At the r²SCAN level, CaHf(BO₃)₂ [R-3, No. 148] (at 300 K) shows a median phonon mean free path for heat conduction of 42 nm, a median velocity of the phonons responsible for heat conduction of 3.0 km/s and a median relaxation time τ of the heat carriers of 12 ps.
At the r²SCAN level, ordered Ba₀.₇₅Sr₂.₂₅AlO₄F [P422, No. 89] (at 600 K) shows a median phonon mean free path for heat conduction of 4.3 nm, a median velocity of the phonons responsible for heat conduction of 2.8 km/s and a median relaxation time τ of the heat carriers of 1.2 ps.
According to r²SCAN, LiYbF4 [I41/a] (at 600 K) has a median phonon mean free path for heat conduction of 17 nm, a median velocity of the phonons responsible for heat conduction of 2.3 km/s and a median relaxation time τ of the heat carriers of 6.0 ps.
At the r2SCAN+rVV10 level, BiGaAlSe₄ [P4/nnc, No. 126] (at 600 K) shows a median phonon mean free path for heat conduction of 37 nm, a median velocity of the phonons responsible for heat conduction of 1.7 km/s and a median relaxation time τ of the heat carriers of 21 ps.
At the r2SCAN+U level, BaNi(PO₄)₂ [P-3, No. 147] (at 600 K) shows a median phonon mean free path for heat conduction of 5.7 nm, a median velocity of the phonons responsible for heat conduction of 3.0 km/s and a median relaxation time τ of the heat carriers of 2.4 ps.
According to r2SCAN+U, Y₂FeAlO₆ [P2₁/c, No. 14] (at 300 K) has a median phonon mean free path for heat conduction of 64 nm, a median velocity of the phonons responsible for heat conduction of 4.0 km/s and a median relaxation time τ of the heat carriers of 13 ps.
At the r²SCAN level, MnFeOTe [P2₁/m, No. 11] (at 300 K) shows a median phonon mean free path for heat conduction of 19 nm, a median velocity of the phonons responsible for heat conduction of 1.8 km/s and a median relaxation time τ of the heat carriers of 12 ps.
According to r2SCAN+rVV10, Ga₂TeS₄ [I4/m, No. 87] (at 600 K) has a median phonon mean free path for heat conduction of 33 nm, a median velocity of the phonons responsible for heat conduction of 2.3 km/s and a median relaxation time τ of the heat carriers of 12 ps.
According to r2SCAN+rVV10, SrCaZnSbP [Cmc2₁, No. 36] (at 300 K) has a median phonon mean free path for heat conduction of 24 nm, a median velocity of the phonons responsible for heat conduction of 2.3 km/s and a median relaxation time τ of the heat carriers of 11 ps.
At the r2SCAN+U+rVV10 level, KFeBr₃ [Pnma, No. 62] (at 300 K) shows a median phonon mean free path for heat conduction of 8.5 nm, a median velocity of the phonons responsible for heat conduction of 1.6 km/s and a median relaxation time τ of the heat carriers of 4.8 ps.
According to r²SCAN, BaY2O4 [Fd-3m] (at 600 K) has a median phonon mean free path for heat conduction of 28 nm, a median velocity of the phonons responsible for heat conduction of 2.6 km/s and a median relaxation time τ of the heat carriers of 8.9 ps.
According to r²SCAN, NaNdS₂ [R-3m, No. 166] (at 600 K) has a median phonon mean free path for heat conduction of 8.8 nm, a median velocity of the phonons responsible for heat conduction of 2.4 km/s and a median relaxation time τ of the heat carriers of 3.2 ps.
At the r2SCAN+rVV10 level, Cs₂WS₄ [Pnma, No. 62] (at 300 K) shows a median phonon mean free path for heat conduction of 11 nm, a median velocity of the phonons responsible for heat conduction of 1.4 km/s and a median relaxation time τ of the heat carriers of 7.0 ps.
According to r²SCAN, BiMnS₂Cl [Pnma, No. 62] (at 300 K) has a median phonon mean free path for heat conduction of 19 nm, a median velocity of the phonons responsible for heat conduction of 1.7 km/s and a median relaxation time τ of the heat carriers of 12 ps.
According to r2SCAN+U, Fe₃B₇O₁₄ [Cc, No. 9] (at 300 K) has a median phonon mean free path for heat conduction of 120 nm, a median velocity of the phonons responsible for heat conduction of 4.6 km/s and a median relaxation time τ of the heat carriers of 20 ps.
According to r²SCAN, Cu₂ZnSiSeS₃ [Cm, No. 8] (at 300 K) has a median phonon mean free path for heat conduction of 160 nm, a median velocity of the phonons responsible for heat conduction of 2.8 km/s and a median relaxation time τ of the heat carriers of 59 ps.
According to r2SCAN+rVV10, NaCdSb [Pnma] (at 300 K) has a median phonon mean free path for heat conduction of 18 nm, a median velocity of the phonons responsible for heat conduction of 1.6 km/s and a median relaxation time τ of the heat carriers of 11 ps.
According to r2SCAN+rVV10, BaMg2Se3 [Immm] (at 600 K) has a median phonon mean free path for heat conduction of 3.7 nm, a median velocity of the phonons responsible for heat conduction of 2.1 km/s and a median relaxation time τ of the heat carriers of 2.1 ps.
At the r2SCAN+rVV10 level, Ba₂HOBr [P3m1, No. 156] (at 300 K) shows a median phonon mean free path for heat conduction of 26 nm, a median velocity of the phonons responsible for heat conduction of 1.6 km/s and a median relaxation time τ of the heat carriers of 14 ps.
According to r²SCAN, Cu₂SiSe₂S [Cmc2₁, No. 36] (at 300 K) has a median phonon mean free path for heat conduction of 190 nm, a median velocity of the phonons responsible for heat conduction of 2.4 km/s and a median relaxation time τ of the heat carriers of 65 ps.
At the r²SCAN level, Ho(TeO₃)Cl [Pnma, No. 62] (at 600 K) shows a median phonon mean free path for heat conduction of 5.1 nm, a median velocity of the phonons responsible for heat conduction of 2.0 km/s and a median relaxation time τ of the heat carriers of 2.2 ps.
According to r²SCAN, YCu2O4 [C2/c] (at 600 K) has a median phonon mean free path for heat conduction of 31 nm, a median velocity of the phonons responsible for heat conduction of 3.3 km/s and a median relaxation time τ of the heat carriers of 8.3 ps.
At the r2SCAN+U level, Er₂Mn₂O₇ [Fd-3m, No. 227] (at 600 K) shows a median phonon mean free path for heat conduction of 20 nm, a median velocity of the phonons responsible for heat conduction of 3.5 km/s and a median relaxation time τ of the heat carriers of 5.6 ps.
According to r2SCAN+rVV10, RbLaSe₂ [R-3m, No. 166] (at 300 K) has a median phonon mean free path for heat conduction of 17 nm, a median velocity of the phonons responsible for heat conduction of 1.7 km/s and a median relaxation time τ of the heat carriers of 9.5 ps.
At the r2SCAN+rVV10 level, In₇S₁₀ [R32, No. 155] (at 600 K) shows a median phonon mean free path for heat conduction of 33 nm, a median velocity of the phonons responsible for heat conduction of 1.7 km/s and a median relaxation time τ of the heat carriers of 14 ps.
At the r²SCAN level, BiGaRuO6 [P42nm] (at 600 K) shows a median phonon mean free path for heat conduction of 20 nm, a median velocity of the phonons responsible for heat conduction of 3.0 km/s and a median relaxation time τ of the heat carriers of 6.3 ps.
At the r²SCAN level, BiNbO₄ [Pnna, No. 52] (at 600 K) shows a median phonon mean free path for heat conduction of 2.1 nm, a median velocity of the phonons responsible for heat conduction of 2.0 km/s and a median relaxation time τ of the heat carriers of 1.4 ps.
At the r²SCAN level, Ca₂RhNbO₆ [P2₁/c, No. 14] (at 300 K) shows a median phonon mean free path for heat conduction of 41 nm, a median velocity of the phonons responsible for heat conduction of 3.7 km/s and a median relaxation time τ of the heat carriers of 9.4 ps.
According to r2SCAN+U, SrLaFeSnO₆ [Pc, No. 7] (at 600 K) has a median phonon mean free path for heat conduction of 27 nm, a median velocity of the phonons responsible for heat conduction of 3.2 km/s and a median relaxation time τ of the heat carriers of 6.2 ps.
According to r²SCAN, MgZrPd₂Sb₂ [I-42d, No. 122] (at 300 K) has a median phonon mean free path for heat conduction of 75 nm, a median velocity of the phonons responsible for heat conduction of 2.4 km/s and a median relaxation time τ of the heat carriers of 27 ps.
At the r²SCAN level, tetragonal Mo₅Si₃ (at 600 K) shows a median phonon mean free path for heat conduction of 32 nm, a median velocity of the phonons responsible for heat conduction of 3.6 km/s and a median relaxation time τ of the heat carriers of 8.1 ps.
According to r2SCAN+rVV10, La₃MnAlSe₇ [P6₃, No. 173] (at 300 K) has a median phonon mean free path for heat conduction of 35 nm, a median velocity of the phonons responsible for heat conduction of 2.1 km/s and a median relaxation time τ of the heat carriers of 13 ps.